DFT results

LaMg4Pt2 (P42/mnm) / r2SCAN / absorptive part of the interband relative permittivity at 3 eV 8.2 / absorptive part of the interband relative permittivity at 5 eV 5.0
Sr2CuAu6Al (C2/m) / r2SCAN / absorptive part of the interband relative permittivity at 3 eV 6.8 / absorptive part of the interband relative permittivity at 5 eV 4.2
RhGa5 (I4/mcm) / r2SCAN / absorptive part of the interband relative permittivity at 3 eV 22 / absorptive part of the interband relative permittivity at 5 eV 8.3
MgIrIn4 (I4/mcm) / r2SCAN / absorptive part of the interband relative permittivity at 3 eV 19 / absorptive part of the interband relative permittivity at 5 eV 6.6
W4Mo5Cr (P4/mmm) / r2SCAN / absorptive part of the interband relative permittivity at 0.5 eV 35 / absorptive part of the interband relative permittivity at 0.75 eV 29 / absorptive part of the interband relative permittivity at 1 eV 23 / absorptive part of the interband relative permittivity at 1.25 eV 21 / absorptive part of the interband relative permittivity at 1.5 eV 26 / absorptive part of the interband relative permittivity at 2 eV 29
BaIn2Sb2 (P63/mmc) / r2SCAN+rVV10 / absorptive part of the interband relative permittivity at 3 eV 22 / absorptive part of the interband relative permittivity at 5 eV 7.4
La2Ni3P (Fmmm) / r2SCAN / absorptive part of the interband relative permittivity at 0.5 eV 67 / absorptive part of the interband relative permittivity at 0.75 eV 43 / absorptive part of the interband relative permittivity at 1 eV 43 / absorptive part of the interband relative permittivity at 1.25 eV 36 / absorptive part of the interband relative permittivity at 1.5 eV 28 / absorptive part of the interband relative permittivity at 2 eV 19
La4Pd5Pt2 (P2/m) / r2SCAN / absorptive part of the interband relative permittivity at 3 eV 15 / absorptive part of the interband relative permittivity at 5 eV 9.4
Mg2PtAu (P4/mmm) / r2SCAN / absorptive part of the interband relative permittivity at 0.5 eV 96 / absorptive part of the interband relative permittivity at 0.75 eV 56 / absorptive part of the interband relative permittivity at 1 eV 28 / absorptive part of the interband relative permittivity at 1.25 eV 21 / absorptive part of the interband relative permittivity at 1.5 eV 19 / absorptive part of the interband relative permittivity at 2 eV 14
Sc6Co2Ge (Immm) / r2SCAN / absorptive part of the interband relative permittivity at 3 eV 14 / absorptive part of the interband relative permittivity at 5 eV 8.2
V3CrFe2 (P4/mmm) / r2SCAN / absorptive part of the interband relative permittivity at 0.5 eV 47 / absorptive part of the interband relative permittivity at 0.75 eV 41 / absorptive part of the interband relative permittivity at 1 eV 30 / absorptive part of the interband relative permittivity at 1.25 eV 26 / absorptive part of the interband relative permittivity at 1.5 eV 24 / absorptive part of the interband relative permittivity at 2 eV 24
Pd3BiP (Pnma) / r2SCAN / absorptive part of the interband relative permittivity at 3 eV 15 / absorptive part of the interband relative permittivity at 5 eV 7.7
La2Mg2Co (P4/mmm) / r2SCAN / absorptive part of the interband relative permittivity at 0.5 eV 89 / absorptive part of the interband relative permittivity at 0.75 eV 50 / absorptive part of the interband relative permittivity at 1 eV 35 / absorptive part of the interband relative permittivity at 1.25 eV 29 / absorptive part of the interband relative permittivity at 1.5 eV 23 / absorptive part of the interband relative permittivity at 2 eV 11
Mg2AuGa (Fm-3m) / r2SCAN / absorptive part of the interband relative permittivity at 3 eV 2.0 / absorptive part of the interband relative permittivity at 5 eV 3.8
Ca3PdAg2 (Cmmm) / r2SCAN / absorptive part of the interband relative permittivity at 0.5 eV 15 / absorptive part of the interband relative permittivity at 0.75 eV 11 / absorptive part of the interband relative permittivity at 1 eV 16 / absorptive part of the interband relative permittivity at 1.25 eV 20 / absorptive part of the interband relative permittivity at 1.5 eV 20 / absorptive part of the interband relative permittivity at 2 eV 6.2
ZrPtAl2 (Pnma) / r2SCAN / absorptive part of the interband relative permittivity at 0.5 eV 32 / absorptive part of the interband relative permittivity at 0.75 eV 29 / absorptive part of the interband relative permittivity at 1 eV 28 / absorptive part of the interband relative permittivity at 1.25 eV 30 / absorptive part of the interband relative permittivity at 1.5 eV 29 / absorptive part of the interband relative permittivity at 2 eV 27
La3Mg3IrPd2 (P-62m) / r2SCAN / absorptive part of the interband relative permittivity at 0.5 eV 79 / absorptive part of the interband relative permittivity at 0.75 eV 51 / absorptive part of the interband relative permittivity at 1 eV 45 / absorptive part of the interband relative permittivity at 1.25 eV 27 / absorptive part of the interband relative permittivity at 1.5 eV 20 / absorptive part of the interband relative permittivity at 2 eV 12
V3CoRu2 (P4/mmm) / r2SCAN / absorptive part of the interband relative permittivity at 0.5 eV 51 / absorptive part of the interband relative permittivity at 0.75 eV 53 / absorptive part of the interband relative permittivity at 1 eV 37 / absorptive part of the interband relative permittivity at 1.25 eV 31 / absorptive part of the interband relative permittivity at 1.5 eV 29 / absorptive part of the interband relative permittivity at 2 eV 45
ErZnIn (P63/mmc) / r2SCAN / absorptive part of the interband relative permittivity at 0.5 eV 86 / absorptive part of the interband relative permittivity at 0.75 eV 25 / absorptive part of the interband relative permittivity at 1 eV 14 / absorptive part of the interband relative permittivity at 1.25 eV 21 / absorptive part of the interband relative permittivity at 1.5 eV 24 / absorptive part of the interband relative permittivity at 2 eV 12
NdMgNi4 (F-43m) / r2SCAN / absorptive part of the interband relative permittivity at 0.5 eV 66 / absorptive part of the interband relative permittivity at 0.75 eV 67 / absorptive part of the interband relative permittivity at 1 eV 52 / absorptive part of the interband relative permittivity at 1.25 eV 33 / absorptive part of the interband relative permittivity at 1.5 eV 30 / absorptive part of the interband relative permittivity at 2 eV 17
Ni8In2Sb (C2/m) / r2SCAN / absorptive part of the interband relative permittivity at 0.5 eV 61 / absorptive part of the interband relative permittivity at 0.75 eV 40 / absorptive part of the interband relative permittivity at 1 eV 33 / absorptive part of the interband relative permittivity at 1.25 eV 27 / absorptive part of the interband relative permittivity at 1.5 eV 21 / absorptive part of the interband relative permittivity at 2 eV 13
La2MgPd3Zn4 (P-4m2) / r2SCAN / absorptive part of the interband relative permittivity at 3 eV 8.3 / absorptive part of the interband relative permittivity at 5 eV 4.7
Zr2AgGa2 (P4/mbm) / r2SCAN / absorptive part of the interband relative permittivity at 0.5 eV 54 / absorptive part of the interband relative permittivity at 0.75 eV 36 / absorptive part of the interband relative permittivity at 1 eV 27 / absorptive part of the interband relative permittivity at 1.25 eV 25 / absorptive part of the interband relative permittivity at 1.5 eV 24 / absorptive part of the interband relative permittivity at 2 eV 20
ZrTiW (Imma) / r2SCAN / absorptive part of the interband relative permittivity at 3 eV 21 / absorptive part of the interband relative permittivity at 5 eV 12